DFT results

At the r²SCAN + SOC level, GaSbS3 [P2_1/c, #14] shows a valence-band spin splitting of 0.00 meV, a spin-splitting coefficient αVB of 0.00 eV Å, a spin-orbit-induced spin splitting in the conduction band of 0.00 meV and a coefficient α of the linear-in-k spin splitting in the conduction band of 0.00 eV Å.

According to r²SCAN + SOC, SrHClF2 [P21/m] has a valence-band spin splitting of 0.00 meV, a spin-splitting coefficient αVB of 0.00 eV Å, a spin-orbit-induced spin splitting in the conduction band of 0.00 meV and a coefficient α of the linear-in-k spin splitting in the conduction band of 0.00 eV Å.

According to r²SCAN + SOC, Ga3Rb [I-4m2, #119] has a valence-band spin splitting of 25 meV, a spin-orbit-induced spin splitting in the conduction band of 11 meV and a coefficient α of the linear-in-k spin splitting in the conduction band of 0.16 eV Å.

According to r²SCAN + SOC, ThLiRbCl6 [P-31c, #163] has a valence-band spin splitting of 0.00 meV, a spin-splitting coefficient αVB of 0.00 eV Å, a spin-orbit-induced spin splitting in the conduction band of 0.00 meV and a coefficient α of the linear-in-k spin splitting in the conduction band of 0.00 eV Å.

At the r²SCAN + SOC level, ZrGeSe3S [Cmc2_1, #36] shows a valence-band spin splitting of 9 meV, a spin-splitting coefficient αVB of 0.18 eV Å and a spin-orbit-induced spin splitting in the conduction band of 0.00 meV.

According to r²SCAN + SOC, BiScV2O8 [P-3m1] has a valence-band spin splitting of 0.00 meV, a spin-splitting coefficient αVB of 0.00 eV Å, a spin-orbit-induced spin splitting in the conduction band of 0.00 meV and a coefficient α of the linear-in-k spin splitting in the conduction band of 0.00 eV Å.

At the r²SCAN + SOC level, NaMgGaS3O12 [R3c, #161] shows a valence-band spin splitting of 0.00 meV and a spin-orbit-induced spin splitting in the conduction band of 0.00 meV.

According to r²SCAN + SOC, AgSO3F [C2/m, #12] has a valence-band spin splitting of 0.00 meV, a spin-splitting coefficient αVB of 0.00 eV Å, a spin-orbit-induced spin splitting in the conduction band of 0.00 meV and a coefficient α of the linear-in-k spin splitting in the conduction band of 0.00 eV Å.

At the r²SCAN + SOC level, Pb2TlLiBr6 [R3, #146] shows a valence-band spin splitting of 24 meV, a spin-splitting coefficient αVB of 0.34 eV Å, a spin-orbit-induced spin splitting in the conduction band of 230 meV and a coefficient α of the linear-in-k spin splitting in the conduction band of 1.3 eV Å.

At the r²SCAN + SOC level, Dion–Jacobson Nb3Ba2CsO10 shows a valence-band spin splitting of 0.00 meV, a spin-splitting coefficient αVB of 0.00 eV Å, a spin-orbit-induced spin splitting in the conduction band of 0.00 meV and a coefficient α of the linear-in-k spin splitting in the conduction band of 0.00 eV Å.

At the r²SCAN + SOC level, ZnSnSbAs [Cc] shows a valence-band spin splitting of 38 meV, a spin-splitting coefficient αVB of 2.5 eV Å, a spin-orbit-induced spin splitting in the conduction band of 24 meV and a coefficient α of the linear-in-k spin splitting in the conduction band of 3.0 eV Å.

According to r²SCAN + SOC, MoW2Te6 [P3m1, #156] has a valence-band spin splitting of 17 meV and a spin-orbit-induced spin splitting in the conduction band of 36 meV.

According to r²SCAN + SOC, SbBO4 [I4_1/amd, #141] has a valence-band spin splitting of 0.00 meV, a spin-splitting coefficient αVB of 0.00 eV Å, a spin-orbit-induced spin splitting in the conduction band of 0.00 meV and a coefficient α of the linear-in-k spin splitting in the conduction band of 0.00 eV Å.

According to r²SCAN + SOC, MgGeSe3 [P2_1/m, #11] has a valence-band spin splitting of 0.00 meV, a spin-splitting coefficient αVB of 0.00 eV Å, a spin-orbit-induced spin splitting in the conduction band of 0.00 meV and a coefficient α of the linear-in-k spin splitting in the conduction band of 0.00 eV Å.

According to r²SCAN + SOC, Na2In2TeS3 [C2] has a valence-band spin splitting of 10 meV, a spin-splitting coefficient αVB of 0.26 eV Å, a spin-orbit-induced spin splitting in the conduction band of 0.00 meV and a coefficient α of the linear-in-k spin splitting in the conduction band of 0.23 eV Å.

At the r²SCAN + SOC level, SrS3 [P-42_1m, #113] shows a valence-band spin splitting of 0.00 meV and a spin-orbit-induced spin splitting in the conduction band of 0.00 meV.